{"compound": "B₇PRu₈", "space_group": "Pmm2, No. 25", "method": "DFT-r2SCAN", "conventional cell volume (Z = 1) [Å³]": 167.8, "volume per atom [Å³]": 10.49}
{"compound": "InZr4TiN4", "space_group": "Cm", "method": "DFT-r2SCAN", "conventional cell volume [Å³]": 285.1, "number of formula units Z": 2}
{"compound": "Ag₄Au₅Bi", "space_group": "P3m1, No. 156", "method": "BEEF-vdW", "conventional cell volume (Z = 1) [Å³]": 226.2, "volume per atom [Å³]": 22.62}
{"compound": "Ga₇Ni₁₆Sc₆", "space_group": "Fm-3m, No. 225", "method": "DFT-r2SCAN", "conventional cell volume [Å³]": 1563, "number of formula units Z": 4, "volume per atom [Å³]": 13.47}
{"compound": "HfPtSi", "space_group": "F-43m, No. 216", "method": "DFT-r2SCAN", "conventional cell volume [Å³]": 224.3, "number of formula units Z": 4}
{"compound": "antiperovskite Sr3PbO", "space_group": "Pm-3m", "method": "rSCAN", "conventional cell volume [Å³]": 138.3, "number of formula units Z": 1}
{"compound": "AuBiCs₂", "space_group": "Cmcm, No. 63", "method": "DFT-HSE06", "conventional cell volume (16 atoms) [Å³]": 724.4, "volume per atom [Å³]": 45.27}
{"compound": "CrH₂N₂", "space_group": "P6₃/mmc, No. 194", "method": "r²SCAN+rVV10", "conventional cell volume [Å³]": 71.20, "number of atoms in the cell": 10, "volume per atom [Å³]": 7.120}
{"compound": "lanthanum ferrite (LaFeO₃)", "space_group": "R-3c, No. 167", "method": "MACE-MPA-0 (machine-learned potential)", "conventional cell volume (hexagonal axes, 30 atoms) [Å³]": 376.5}
{"compound": "ZnNi3S4", "space_group": "P-43m", "method": "OFR2", "conventional cell volume (8 atoms) [Å³]": 128.7, "volume per atom [Å³]": 16.09}
{"compound": "Ge₅SnTa₃", "space_group": "C2, No. 5", "method": "DFT-HSE06", "conventional cell volume (18 atoms) [Å³]": 301.2}
{"compound": "CdF₅V", "space_group": "Cmcm, No. 63", "method": "PBE+U", "conventional cell volume [Å³]": 425.3, "number of formula units Z": 4}
{"compound": "Ni2O3(ClO4)", "space_group": "P-3", "method": "DFT-r2SCAN", "conventional cell volume (Z = 2) [Å³]": 274.4}
{"compound": "Al₂As₅B₃", "space_group": "C2, No. 5", "method": "DFT-PBE", "conventional cell volume [Å³]": 347.8, "number of atoms in the cell": 20, "volume per atom [Å³]": 17.39}
{"compound": "Ba₆OSb₂", "space_group": "I4/mcm, No. 140", "method": "DFT-r2SCAN", "conventional cell volume (36 atoms) [Å³]": 1599}
{"compound": "AlGaInN₃", "space_group": "Cm, No. 8", "method": "DFT-PBE", "conventional cell volume (24 atoms) [Å³]": 303.6}
{"compound": "S₄SeZn₅", "space_group": "R3m, No. 160", "method": "Stillinger-Weber (force field)", "conventional cell volume (hexagonal axes) [Å³]": 613.1, "number of atoms in the cell": 30}
{"compound": "rhombohedral YOF", "space_group": "R-3m", "method": "DFT-PBEsol", "conventional cell volume (hexagonal axes, Z = 6) [Å³]": 229.5, "volume per atom [Å³]": 12.75}
{"compound": "Ge₄SiZr₄", "space_group": "Pmmn, No. 59", "method": "DFT-r2SCAN", "conventional cell volume (18 atoms) [Å³]": 330.7}
{"compound": "G-phase Al₁₆Co₇Hf₆", "method": "DFT-r2SCAN", "conventional cell volume (116 atoms) [Å³]": 1695, "volume per atom [Å³]": 14.61}
{"compound": "HLiO₃Y₂", "space_group": "Immm, No. 71", "method": "DFT-r2SCAN", "conventional cell volume (Z = 2) [Å³]": 144.7}
{"compound": "EuZnGeS4", "space_group": "Fddd", "method": "r²SCAN0", "conventional cell volume [Å³]": 5215, "number of atoms in the cell": 224, "volume per atom [Å³]": 23.28}
{"compound": "CrCo4", "space_group": "I4/m", "method": "DFT-PBEsol", "remark": "doubtful", "conventional cell volume (10 atoms) [Å³]": 103.1, "volume per atom [Å³]": 10.31}
{"compound": "InPPt₆", "space_group": "P4/mmm, No. 123", "method": "DFT-PBE", "conventional cell volume (Z = 1) [Å³]": 127.4, "volume per atom [Å³]": 15.93}